First-principles data

Task: estimate the r2SCAN result for Mg₂BaO₃ (#71).
Answer: effective mass of electrons 0.57 m_0

Q: What does r2SCAN give for Bi₂Ba₅O₁₀ (#9) (at a temperature of 300 K)?
A: The a-axis lattice thermal conductivity of a single 100 nm grain is 0.68 W/(m·K), the b-axis κph within one 100 nm crystallite is 0.67 W/(m·K) and the phonon thermal conductivity in the c direction inside one 100 nm grain is 0.76 W/(m·K).

Q: What does r2SCAN+rVV10 give for R32 trinickel diselenide (101̄1)/Pnnm ruthenium diantimonide (101) (remark: this method failed a lab check: work of separation)?
A: The interface separation energy is 1.29 J/m².

Task: estimate the PBEsol result for TlIBr6 (P-1).
Answer: volume per atom 35.5 A^3/atom

Q: What does r2SCAN give for Sr3In2Al2 (Immm)?
A: The formation energy from the elements is -0.42 eV atom⁻¹.

Q: What does r2SCAN give for the Al₁₆Ni₇Ti₆(110) surface (#225) (terminated by 2 Ti (out of Ti₂Al₂) over Ti₂Ni₃Al₈)?
A: The E_vac − EF is 4.01 eV.

Task: estimate the r2SCAN result for Mg2Ag3Ga (P2/m).
Answer: closest Ag–Ga contact distance 2.74 Å and closest Mg–Ag contact distance 2.81 Å

Task: estimate the r2SCAN result for rock-salt YbS (Fm-3m).
Answer: 5d-projected local density of states at the Fermi level per eV per ytterbium atom 0.036, 4f-projected local density of states at the Fermi level per eV per ytterbium atom 0.94 and 3p-projected local density of states at the Fermi level per eV per sulfur atom 0.034

Q: What does r2SCAN give for Mn₅Se₈ (#216)?
A: The volume per atom is 22.3 A^3/atom.

Q: What does r2SCAN give for Sc₄AsPSe₂ (#10)?
A: The C46 is 17.6 GPa.

Q: What does r2SCAN+rVV10 with HSE06 band edges give for P3̄m1 MgO₂H₂(0001)/Fm3̄m potassium bromide (110)?
A: The valence band offset (MgO₂H₂ relative to KBr) is -0.127 eV and the conduction band offset (MgO₂H₂ relative to KBr) is 0.900 eV.

Q: What does r2SCAN + spin-orbit coupling give for CoPS (#61)?
A: The spin-splitting energy ΔE (VB) is 0.00 meV, the coefficient α of the SOC-induced valence-band spin splitting is 0.00 eV Å, the conduction-band spin splitting is 0.00 meV and the conduction-band spin-splitting constant α is 0.00 eV Å.

Task: estimate the MACE-MPA-0 (machine-learned potential) result for Al₂In₃P₂Sb₃ (#160).
Answer: formation energy from the elements -0.17 eV atom⁻¹

Q: What does r2SCAN+U give for Na3LiNiTeO6 (C2)?
A: The energy above the hull (EAH) is 22 meV/atom, the calculated density is 4.52 g/cm3 and the spin-orbit-corrected formation energy per atom is -1.729 eV atom⁻¹.

Q: What does HSE06 give for the complex formed by a substitutional Ba impurity at the Hf site and a substitutional Sn impurity at the Hf site in monoclinic HfO₂ (remark: the host may rearrange around Ba_Hf–Sn_Hf(0))?
A: The (0/−1) thermodynamic transition level above the valence band edge is 1.69 eV and the (0/−1) thermodynamic transition level below the conduction band edge is 3.99 eV.

Q: What does r2SCAN give for NbAl₃Sr₃Si₂O₁₄ (#150) (remark: signs depend on the cell's orientation)?
A: The clamped-ion electro-optic coefficient r11 is 0.36 pm/V and the clamped-ion electro-optic coefficient r41 is 0.00 pm/V.

Task: estimate the r2SCAN shifted to the HSE06 gap result for Ag₂Na₄AsP (#38).
Answer: theoretical absorption onset relative to the band gap 0.33 eV, direct absorption edge (α = 10 μm⁻¹) 1.75 eV, optical absorption coefficient for vertical transitions at a wavelength of 589 nm 29 per μm and η_max of an ideal 0.5 μm thick solar cell (direct transitions only) 26.7 %

Q: What does r2SCAN give for D011 Al₃Ni?
A: The hyperbolic bandwidth is 0.00 eV and the average interband ε₂ between 800 and 2500 nm is 41.

Q: What does r2SCAN give for NbCa₃N₃ (#63) (at a temperature of 300 K)?
A: The lattice thermal conductivity κL in the a direction is 5.4 W/(m·K), the lattice thermal conductivity along [010] is 6.4 W/(m·K) and the κL,c is 7.4 W/(m·K).

Q: What does r2SCAN+rVV10 give for Rb4RhAsCl12 (P4/mmm)?
A: The volume per atom is 26.0 A^3/atom.

Q: What does r2SCAN+rVV10 shifted to the HSE06 gap give for AlZn₂NaSe₄ (#121)?
A: The refractive index extrapolated to infinite wavelength is 2.30, the ε∞ is 5.28, the refractive index at a wavelength of 589 nm is 2.43, the birefringence Δn at long wavelengths is 0.021, the double refraction for 589 nm light is 0.013 and the direct absorption edge (α = 1 μm⁻¹) is 2.84 eV.

Q: What does HSE06 give for Bi₂CeK₃Te₆ (#12)?
A: The theoretical minimum direct band gap is 2.57 eV.

Task: estimate the r2SCAN+rVV10 result for glassy Se-Ge-S-Te (22 at.% Ge, 7 at.% S and 5 at.% Te, balance Se) (remark: a learned potential made the glass).
Answer: mass density (ρ) 4.131 g/cm3, Young's modulus of elasticity 14.653 GPa, average atomic coordination 2.447, average bond distance 2.375 Å and energy of formation -0.122 eV atom⁻¹

Task: estimate the r2SCAN+rVV10 result for Cs2CrNp2Se6 (C2/m).
Answer: volume per atom 32.8 A^3/atom

Task: estimate the r2SCAN result for Cu₂Y₃Ge₄ (#12).
Answer: Y 4d orbital occupancy per atom 2.1, DOS-weighted average of E − EF over occupied Y 4d states -2.55 eV, Cu 3d orbital occupancy per atom 9.7, DOS-weighted average of E − EF over occupied Cu 3d states -3.71 eV, Ge 4s orbital occupancy per atom 1.3 and DOS-weighted average of E − EF over occupied Ge 4s states -9.24 eV

Task: estimate the r2SCAN result for IrYO₄ (#14).
Answer: Bader volume averaged over Y sites 12.3 Å^3, Bader volume averaged over Ir sites 11.5 Å^3 and Bader volume averaged over O sites 12.2 Å^3

Task: estimate the r2SCAN+rVV10 result for La₄GeSbTe₂ (#10).
Answer: theoretical band-gap energy 0.00 eV

Q: What does r2SCAN give for TiInAgS₃ (#63)?
A: The occupied Ti 3d band centre relative to the VBM is -3.37 eV, the S 3p orbital occupancy per atom is 4.7 and the occupied S 3p band centre relative to the VBM is -3.36 eV.

Q: What does r2SCAN give for TaIr3Ga2 (P4/mmm) (at 5 GPa)?
A: The cell parameter a is 2.904 Å, the lattice parameter c is 10.09 Å, the calculated density is 17.50 g/cm3 and the avg. NN distance rNN is 2.620 Å.

Task: estimate the PBEsol result for RhAuBaP₂ (#119) (remark: doubtful).
Answer: cell parameter a 4.144 Å and lattice parameter c 11.92 Å

Task: estimate the r2SCAN result for Pd₂YSr (#123).
Answer: unscreened plasma frequency 4.96 eV, √⟨v_F²⟩ 6.39 ×10⁵ m/s, bulk resistivity × electron mean free path 14.0 ×10⁻¹⁶ Ω m², ħω_p,min 4.81 eV, largest principal plasma frequency 5.03 eV and ρλ product along the best axis 13.9 ×10⁻¹⁶ Ω m²

Task: estimate the r2SCAN+rVV10 result for HfCdCs₂Te₄ (#70).
Answer: formation energy from the elements -1.05 eV atom⁻¹